Computed values

Task: estimate the DFT (PBEsol) result for monoclinic AlGa2P2N [Cm].
Answer: bulk elastic modulus 105 GPa